{"compound": "ZnYSi", "space_group": "P6₃/mmc, No. 194", "method": "DFT-r2SCAN", "magnetization M [μB/atom]": 0.00}
{"compound": "AgMoO2(PO4)", "space_group": "P21/c", "system": "interstitial Ag", "method": "r²SCAN with HSE06 band edges", "ZPL (h⁺ capture at q = 0) [eV]": 2.53, "Franck-Condon shift dFC for capture of a hole by a center of charge 0 [eV]": 0.62, "avg. phonon energy (h⁺ capture at q = 0) [meV]": 90, "classical NMP hole-capture barrier (initial charge state 0) [eV]": 1.45, "peak photon energy emitted if hole capture by the 0 charge state is radiative [eV]": 1.91, "full width at half maximum of the emission band at 300 K for hole capture at charge 0 [eV]": 0.57}
{"compound": "Ba3In2O6", "space_group": "I4/mmm", "system": "interstitial Ba", "method": "DFT-HSE06", "remark": "further charges may be stable", "transition level ε(2+/1+) measured from the VBM [eV]": 2.05, "transition level ε(2+/1+) measured down from the CBM [eV]": 0.04, "transition level ε(1+/0) measured from the VBM [eV]": 2.09, "transition level ε(1+/0) measured down from the CBM [eV]": 0.01}
{"compound": "ordered CdPbS₀.₅SeTe₀.₅", "space_group": "Amm2, No. 38", "method": "DFT-HSE06", "remark": "doubtful", "average electron effective mass [m_0]": 0.35}
{"compound": "IrLi₂Si₃", "space_group": "P6₃/mmc, No. 194", "method": "r²SCAN+rVV10", "B0 [GPa]": 125}
{"compound": "Ag₃SiP₇", "space_group": "P2₁/m, No. 11", "method": "HSE06 + SOC", "Seebeck coefficient α at 600 K without doping [uV/K]": -166, "Seebeck coefficient α at 900 K without doping [uV/K]": -103}
{"compound": "Ho4PdGa12", "space_group": "Im-3m", "method": "DFT-r2SCAN", "ε2^inter(3 eV)": 17, "ε2^inter(5 eV)": 8.0}
{"compound": "MnMg₄STe₄", "space_group": "I4̄, No. 82", "method": "DFT-PBEsol", "remark": "doubtful", "harmonic mean of the directional hole effective masses [m_0]": 0.511}